hexagonal Ca5Ir3O6S6 [No. 189]; DFT (r2SCAN) (remark: another spin order may be lower); total spin moment 3.97 μB per formula unit
LiCa2YS4 [Cmmm]; DFT (r2SCAN); magnetic moment 0.00 μB per formula unit
orthorhombic BeCuF4 [No. 62]; r2SCAN+U+rVV10 (remark: the magnetic order is undecided); magnetic moment per formula unit 0.00 μB
monoclinic NiO6Pt2Rb2 [No. 12]; r2SCAN+U; total magnetic moment per formula unit 2.00 μB
monoclinic CoNi7O48Ta16 [No. 12]; r2SCAN+U; magnetic moment 1.00 μB per formula unit
monoclinic Se6UV2 [No. 12]; r2SCAN+rVV10; magnetic moment 4.00 μB/formula unit
monoclinic N3O3Si2YZr [No. 9]; DFT (r2SCAN); magnetic moment 0.00 μB per formula unit
SbBO4 [I41/amd]; DFT (r2SCAN); net magnetic moment 0.00 μB/formula unit
tetragonal FeNbPdPt [No. 119]; LDA (VWN) (remark: another spin order may be lower); magnetic moment 1.85 μB/formula unit
monoclinic Ga2IrO5 [No. 15]; DFT (r2SCAN); total spin moment 0.00 μB per formula unit
Mg3VO4 [P2/c]; DFT-PBEsol; magnetic moment 0.00 μB per formula unit
orthorhombic CSiTa2V [No. 63]; DFT (r2SCAN); total spin moment 0.00 μB per formula unit
orthorhombic CrCsO4Y [No. 57]; DFT (r2SCAN); magnetic moment per formula unit 0.01 μB
tetragonal AsBa2 [No. 139]; r2SCAN+rVV10; net moment 0.00 μB/formula unit
skutterudite Sn3Ir2Se3 [R-3]; r2SCAN+rVV10; total magnetic moment 0.00 μB/formula unit
cubic CuO2 [No. 227]; r2SCAN+D3(BJ) (remark: another spin order may be lower); magnetic moment 0.99 μB/formula unit
BaSi3P2S4 [C2]; r2SCAN+rVV10; magnetic moment 0.00 μB per formula unit
triclinic C8Nb3Sc6 [No. 2]; DFT (r2SCAN); total spin moment 0.87 μB/formula unit
K3In7Cl10 [P1]; DFT-PBEsol; magnetic moment 0.00 μB per formula unit
trigonal Ga2InSe4 [No. 164]; r2SCAN+rVV10; net magnetic moment per formula unit 0.00 μB
SnGeSe2 [Cm]; rev-vdW-DF2; net magnetic moment 0.00 μB per formula unit
BiCoTeO6 [P-31c]; DFT (r2SCAN); magnetic moment 0.00 μB/formula unit
monoclinic Au2Mn [No. 12]; HISS (remark: another spin order may be lower); total spin moment 4.46 μB per formula unit
trigonal Mg6O3Sn [No. 164]; DFT (r2SCAN); magnetic moment 0.00 μB per formula unit
triclinic F6HRu [No. 2]; r2SCAN+rVV10; net moment 0.00 μB per formula unit
NaLi(NO3)2 [Pc]; DFT (r2SCAN); net moment 0.00 μB/formula unit
orthorhombic Cs2Sb2Te5Zn [No. 62]; HSEsol; net moment 0.00 μB/formula unit
rhombohedral AlCrO3 [No. 148]; r2SCAN+U; net moment 0.00 μB per formula unit
tetragonal Ag2Hg5V [No. 139]; HSEsol (remark: another spin order may be lower); net magnetic moment 3.45 μB/formula unit
cristobalite-like GeSe2 [No. 122]; r2SCAN+rVV10; net magnetic moment 0.00 μB per formula unit
AgCo2Sn [F-43m]; DFT-PBE (remark: another spin order may be lower); total spin moment per formula unit 2.89 μB
ilmenite-type Cl3MnNa; DFT-PBEsol (remark: other calculations of this phase find no net moment); total magnetic moment 5.0 μB per formula unit